| compound | space group | measured | theory | result |
|---|---|---|---|---|
| LiNbO3-type MgO3Sn | - | MgO3Sn (phase not stated): thermal conductivity 0.0808 W/(cm K) (321.7 K, bulk density 5.18 g/cm3, water absorption 0.26%) | Boltzmann equation in r²SCAN | r2SCAN BTE coherent share of κ_lat at 300 K 1.48 %; ratio of κL in the most conductive direction to that in the least conductive at 300 K (Boltzmann transport, r²SCAN) 1.24; lowest directional κL at 300 K (r2SCAN, phonon BTE) 16.54 W m-1 K-1; ⟨Γ/ω⟩ (phonon BTE, r2SCAN, 300 K) 1.02 %; r²SCAN-calculated mean κph at 300 K 17.86 W m-1 K-1 |
| monoclinic Al2CaO4 | P21/m | - | Boltzmann equation in r²SCAN | r2SCAN BTE coherent share of κ_lat at 300 K 3.25 %; ratio of κL in the most conductive direction to that in the least conductive at 300 K (Boltzmann transport, r²SCAN) 1.78; lowest directional κL at 300 K (r2SCAN, phonon BTE) 12.15 W m-1 K-1; ⟨Γ/ω⟩ (phonon BTE, r2SCAN, 300 K) 1.06 %; r²SCAN-calculated mean κph at 300 K 16.68 W m-1 K-1 |
| tetragonal As4Hg2SiSn | I-4 | - | Boltzmann equation in r²SCAN | r2SCAN BTE coherent share of κ_lat at 300 K 8.07 %; ⟨Γ/ω⟩ (phonon BTE, r2SCAN, 300 K) 2.89 % |
| rhombohedral Ba3O12SrW2Zn2 | R3m | - | Boltzmann equation in r²SCAN | r2SCAN BTE coherent share of κ_lat at 300 K 25.45 %; ratio of κL in the most conductive direction to that in the least conductive at 300 K (Boltzmann transport, r²SCAN) 1.02; r2SCAN phonon thermal conductivity κph in the direction of poorest heat conduction at 300 K 2.30 W m-1 K-1; ⟨Γ/ω⟩ (phonon BTE, r2SCAN, 300 K) 3.69 %; Tr(κL)/3 at 300 K from DFT (r2SCAN) and the Boltzmann transport equation 2.31 W m-1 K-1 |
| BrLi3O antiperovskite | - | - | Boltzmann equation in r²SCAN | r2SCAN BTE coherent share of κ_lat at 300 K 8.00 %; ratio of κL in the most conductive direction to that in the least conductive at 300 K (Boltzmann transport, r²SCAN) 1.00; lowest directional κL at 300 K (r2SCAN, phonon BTE) 5.14 W m-1 K-1; ⟨Γ/ω⟩ (phonon BTE, r2SCAN, 300 K) 4.10 %; r²SCAN-calculated mean κph at 300 K 5.14 W m-1 K-1 |
| Ca6HfO8 | Fm-3m | - | Boltzmann equation in r²SCAN | r2SCAN BTE coherent share of κ_lat at 300 K 4.75 %; ratio of κL in the most conductive direction to that in the least conductive at 300 K (Boltzmann transport, r²SCAN) 1.00; lowest directional κL at 300 K (r2SCAN, phonon BTE) 7.53 W m-1 K-1; ⟨Γ/ω⟩ (phonon BTE, r2SCAN, 300 K) 1.77 %; Tr(κL)/3 at 300 K from DFT (r2SCAN) and the Boltzmann transport equation 7.53 W m-1 K-1 |
| BaGe4O9 | P321 | - | Boltzmann equation in r²SCAN | r2SCAN BTE coherent share of κ_lat at 300 K 15.32 %; ⟨Γ/ω⟩ (phonon BTE, r2SCAN, 300 K) 1.36 % |
| monoclinic ordered In0.75Ga0.25N | Cm | - | Boltzmann equation in r²SCAN | r2SCAN BTE coherent share of κ_lat at 300 K 0.00 %; ratio of κL in the most conductive direction to that in the least conductive at 300 K (Boltzmann transport, r²SCAN) 1.20; lowest directional κL at 300 K (r2SCAN, phonon BTE) 52.48 W m-1 K-1; ⟨Γ/ω⟩ (phonon BTE, r2SCAN, 300 K) 0.30 %; r²SCAN-calculated mean κph at 300 K 57.3 W m-1 K-1 |
| triclinic Al2Fe3Si3 | P-1 | - | Boltzmann equation in r²SCAN | r2SCAN BTE coherent share of κ_lat at 300 K 3.53 %; ratio of κL in the most conductive direction to that in the least conductive at 300 K (Boltzmann transport, r²SCAN) 1.25; lowest directional κL at 300 K (r2SCAN, phonon BTE) 9.96 W m-1 K-1; ⟨Γ/ω⟩ (phonon BTE, r2SCAN, 300 K) 0.76 %; Tr(κL)/3 at 300 K from DFT (r2SCAN) and the Boltzmann transport equation 11.36 W m-1 K-1 |
| monoclinic FeSbSe | P21/c | - | Boltzmann equation in r²SCAN+rVV10 | r2SCAN BTE coherent share of κ_lat at 300 K 0.62 %; ratio of κL in the most conductive direction to that in the least conductive at 300 K (Boltzmann transport, r²SCAN) 1.08; lowest directional κL at 300 K (r2SCAN, phonon BTE) 16.74 W m-1 K-1; ⟨Γ/ω⟩ (phonon BTE, r2SCAN, 300 K) 0.37 %; Tr(κL)/3 at 300 K from DFT (r2SCAN) and the Boltzmann transport equation 17.25 W m-1 K-1 |
| AsIn | - | thermal conductivity 0.26 W/(cm K) (300 K) | Boltzmann equation in r²SCAN+rVV10 | r2SCAN BTE coherent share of κ_lat at 300 K 0.84 %; ratio of κL in the most conductive direction to that in the least conductive at 300 K (Boltzmann transport, r²SCAN) 1.00; lowest directional κL at 300 K (r2SCAN, phonon BTE) 26.96 W m-1 K-1; ⟨Γ/ω⟩ (phonon BTE, r2SCAN, 300 K) 0.96 %; isotropically averaged lattice contribution to the thermal conductivity at 300 K (vdW-corrected r2SCAN) 26.96 W m-1 K-1 |
| orthorhombic Al2LiPS2 | Cmc21 | - | Boltzmann equation in r²SCAN | r2SCAN BTE coherent share of κ_lat at 300 K 0.52 %; ratio of κL in the most conductive direction to that in the least conductive at 300 K (Boltzmann transport, r²SCAN) 3.79; lowest directional κL at 300 K (r2SCAN, phonon BTE) 11.17 W m-1 K-1; ⟨Γ/ω⟩ (phonon BTE, r2SCAN, 300 K) 0.70 %; r²SCAN-calculated mean κph at 300 K 27.2 W m-1 K-1 |
| hexagonal CaIn2P2 | P63/mmc | - | Boltzmann equation in r²SCAN+rVV10 | r2SCAN BTE coherent share of κ_lat at 300 K 1.70 %; ratio of κL in the most conductive direction to that in the least conductive at 300 K (Boltzmann transport, r²SCAN) 1.15; lowest directional κL at 300 K (r2SCAN, phonon BTE) 5.99 W m-1 K-1; ⟨Γ/ω⟩ (phonon BTE, r2SCAN, 300 K) 1.47 %; isotropically averaged lattice contribution to the thermal conductivity at 300 K (vdW-corrected r2SCAN) 6.6 W m-1 K-1 |
| monoclinic Br2MoO2 | Cc | - | Boltzmann equation in r²SCAN+D4 | r2SCAN BTE coherent share of κ_lat at 300 K 5.94 %; Tr(κL)/3 at 300 K from DFT (r2SCAN) and the Boltzmann transport equation 2.11 W m-1 K-1; mean fractional phonon linewidth ⟨Γ/ω⟩ at T = 300 K from vdW-corrected r²SCAN 2.4 %; lowest directional κL at 300 K (r2SCAN, phonon BTE) 0.49 W m-1 K-1; κ_lat anisotropy (most conductive over least conductive direction) at T = 300 K in r2SCAN with a dispersion correction 6.76 |
| rhombohedral AlSe | R3m | - | Boltzmann equation in r²SCAN+rVV10 | r2SCAN BTE coherent share of κ_lat at 300 K 0.12 %; ratio of κL in the most conductive direction to that in the least conductive at 300 K (Boltzmann transport, r²SCAN) 18.25; lowest directional κL at 300 K (r2SCAN, phonon BTE) 1.92 W m-1 K-1; ⟨Γ/ω⟩ (phonon BTE, r2SCAN, 300 K) 0.61 %; Tr(κL)/3 at 300 K from DFT (r2SCAN) and the Boltzmann transport equation 23.96 W m-1 K-1; orientationally averaged lattice contribution to the thermal conductivity for a crystallite size of 20 nm at 300 K (vdW-corrected r2SCAN) 4.65 W m-1 K-1 |
| orthorhombic CdMg2S2Se | Cmc21 | - | Boltzmann equation in r²SCAN | r2SCAN BTE coherent share of κ_lat at 300 K 1.94 %; ratio of κL in the most conductive direction to that in the least conductive at 300 K (Boltzmann transport, r²SCAN) 1.37; r2SCAN phonon thermal conductivity κph in the direction of poorest heat conduction at 300 K 5.91 W m-1 K-1; ⟨Γ/ω⟩ (phonon BTE, r2SCAN, 300 K) 1.14 %; Tr(κL)/3 at 300 K from DFT (r2SCAN) and the Boltzmann transport equation 6.87 W m-1 K-1 |
| monoclinic Al2GaN3 | Cm | - | Boltzmann equation in r²SCAN | r2SCAN BTE coherent share of κ_lat at 300 K 0.10 %; ratio of κL in the most conductive direction to that in the least conductive at 300 K (Boltzmann transport, r²SCAN) 1.48; lowest directional κL at 300 K (r2SCAN, phonon BTE) 105.78 W m-1 K-1; ⟨Γ/ω⟩ (phonon BTE, r2SCAN, 300 K) 0.27 %; r²SCAN-calculated mean κph at 300 K 129.26 W m-1 K-1 |
| PrVO4 | P21/c | - | Boltzmann equation in r²SCAN | r2SCAN BTE coherent share of κ_lat at 300 K 17.66 %; ratio of κL in the most conductive direction to that in the least conductive at 300 K (Boltzmann transport, r²SCAN) 1.29; lowest directional κL at 300 K (r2SCAN, phonon BTE) 2.09 W m-1 K-1; ⟨Γ/ω⟩ (phonon BTE, r2SCAN, 300 K) 2.97 %; r²SCAN-calculated mean κph at 300 K 2.39 W m-1 K-1 |